First-principles data

Task: estimate the r2SCAN result for ordered Hf0.25Ti0.75Ru in Pmmm, no. 47.
Answer: elastic constant (C44) 157 GPa, elastic constant (C55) 90.7 GPa and elastic constant (C66) 91.8 GPa

Q: What does r2SCAN+U give for Mn2Ge3O8 in C2/m, no. 12?
A: The elastic constant (C46) is -17.7 GPa.

Task: estimate the r2SCAN+rVV10 result for SrLaBi2S6 in P21/c, no. 14.
Answer: elastic constant (C11) 84.8 GPa, elastic constant (C12) 24.9 GPa, elastic constant (C13) 44.0 GPa, elastic constant (C22) 88.7 GPa, elastic constant (C23) 44.6 GPa and elastic constant (C33) 80.4 GPa

Task: estimate the r2SCAN result for monoclinic BaBiO3 in C2/m, no. 12.
Answer: elastic constant (C11) 198 GPa, elastic constant (C12) 67.7 GPa, elastic constant (C13) 90.1 GPa, elastic constant (C22) 193 GPa, elastic constant (C23) 87.2 GPa and elastic constant (C33) 192 GPa

Q: What does r2SCAN+rVV10 give for CoFeS2 in Aem2, no. 39?
A: The elastic constant (C44) is 17.6 GPa, the elastic constant (C55) is 15.2 GPa and the elastic constant (C66) is 45.1 GPa.

Q: What does r2SCAN+rVV10 and r2SCAN give for C5H12CdCl3N in Cc, no. 9?
A: The elastic constant (C46) is -1.1 GPa.

Task: estimate the r2SCAN result for Eu2Zn2As3 in C2/m, no. 12.
Answer: elastic constant (C46) -3.1 GPa

Q: What does r2SCAN give for MgAl2Si6O16 in P1?
A: The elastic constant (C24) is 18.0 GPa, the elastic constant (C25) is 4.5 GPa, the elastic constant (C26) is -1.7 GPa, the elastic constant (C34) is 18.3 GPa, the elastic constant (C35) is 6.6 GPa and the elastic constant (C36) is -0.2 GPa.